Simulation summary

Calculations on Cs2TlMo3F12 in C2/m with r2SCAN+U yield a per-atom electron population of the occupied Cs(5p) states of 6.0, a mean energy of the filled cesium 5p states measured from the valence band edge of -7.21 eV, a per-atom electron population of the occupied Tl(6s) states of 1.9, a mean energy of the filled thallium 6s states measured from the valence band edge of -2.93 eV, a per-atom electron population of the occupied Tl(6p) states of 0.4 and a mean energy of the filled thallium 6p states measured from the valence band edge of -4.31 eV. Calculations on ordered Ga₀.₅Al₀.₅Te in #187 with r2SCAN+rVV10 yield a per-atom electron population of the occupied Ga(4s) states of 1.2, a mean energy of the filled gallium 4s states measured from the valence band edge of -7.01 eV, a per-atom electron population of the occupied Ga(4p) states of 1.9, a per-atom electron population of the occupied Al(3p) states of 1.9, a per-atom electron population of the occupied Te(5s) states of 1.7 and a mean energy of the filled tellurium 5s states measured from the valence band edge of -11.57 eV. Calculations on MnSbSe₄ in #12 with r2SCAN+rVV10 yield a per-atom electron population of the occupied Mn(3d) states of 5.4, a centroid of the occupied Mn 3d PDOS (EF = 0) of -3.61 eV, a per-atom electron population of the occupied Sb(5s) states of 1.7, a centroid of the occupied Sb 5s PDOS (EF = 0) of -9.53 eV, a per-atom electron population of the occupied Sb(5p) states of 2.5 and a per-atom electron population of the occupied Se(4p) states of 4.4. Calculations on K₂BiPuO₆ in #225 with r2SCAN+U yield a per-atom electron population of the occupied Pu(6d) states of 1.7, a mean energy of the filled plutonium 6d states measured from the valence band edge of -3.69 eV, a per-atom electron population of the occupied Pu(5f) states of 4.7, a mean energy of the filled plutonium 5f states measured from the valence band edge of -2.53 eV, a per-atom electron population of the occupied O(2p) states of 4.7 and a mean energy of the filled oxygen 2p states measured from the valence band edge of -2.62 eV.